Calculated properties

According to r2SCAN, BiNbO4 (P-1) has a density ρ of 7.36 g/cc, a formation energy with respect to competing phases of 8 meV/atom and a cohesion energy of 5.64 eV/atom. Experimentally, BiNbO4 (phase not stated) has a density of 7.297 g/cm³ (from XRD lattice parameters). According to PET-OMAD-S (machine-learned potential), monoclinic Sr6Se3TeS2 (C2/m, #12) (cell parameters taken from Ba6Se3TeS2) has a wavenumber of the lowest-lying optical phonon at the Brillouin zone centre (negative if imaginary) of 23.80 cm^-1.